{"formula": "monoclinic BaGeSiS4", "sg": "P2_1/m", "xc": "r²SCAN+rVV10 and r²SCAN", "electron Frohlich coupling": 2.27, "electron polaron binding [meV]": 64, "electron polaron mass [m_e]": 1.5, "mean longitudinal polar phonon [meV]": 27}
{"formula": "V3Si2O8", "sg": "Pc", "xc": "r²SCAN+U and HSE06", "elastic constant (C44) [GPa]": 93.0, "elastic constant (C55) [GPa]": 92.3, "elastic constant (C66) [GPa]": 99.9, "elastic constant (C15) [GPa]": -1.2, "elastic constant (C25) [GPa]": 2.9, "elastic constant (C35) [GPa]": 17.2}
{"formula": "rhombohedral Pt2Ti2GeC", "sg": "R3m", "xc": "r²SCAN", "density [g/cm³]": 9.892, "mean distance to the nearest neighbour [Å]": 2.404, "lattice constant a [Å]": 4.074, "lattice constant c [Å]": 19.99, "mean distance from the C site to its 4 nearest neighbours [Å]": 2.474}
{"formula": "tetragonal TaTe4 (tantalum tetratelluride)", "sg": "P4/mcc", "case": "(2 1 0) slab, outermost layer Te, subsurface Te, a half-occupied layer of Te and Te", "xc": "r²SCAN+rVV10", "outer atoms move out from slab middle (Te) [Å]": -0.30}
{"formula": "orthorhombic Sn2BiNaO6", "sg": "Imm2", "xc": "r²SCAN+D3(BJ)-ATM", "lowest optical phonon at the zone centre (negative if imaginary) [cm⁻¹]": 14.16, "mean electronic relative permittivity": 4.690, "long-wavelength refractive index (mean over directions)": 2.166}
{"formula": "GaAl3P4", "sg": "P3m1", "case": "on the lattice of GaAl3As4", "xc": "PBEsol", "computed band gap [eV]": 1.38}
{"formula": "tetragonal BeCdS2", "sg": "I-42d", "xc": "r²SCAN", "percent change of axes for 1 percent of volume (a)": 0.26, "percent change of axes for 1 percent of volume (c)": 0.48}
{"formula": "tetragonal CuNi12Ge3", "sg": "P4/mmm", "xc": "r²SCAN+SOC", "orbital moments (spins along c, Cu) [μB]": 0.006, "orbital moments (spins along a, Cu) [μB]": 0.004}